{"compound": "Sc3In2N5", "space_group": "Immm", "system": "-1.5% biaxial strain in the (100) plane", "method": "r²SCAN", "largest Sc–ligand distance in the first coordination shell [Å]": 2.282, "(100) out-of-plane strain [%]": 0.804}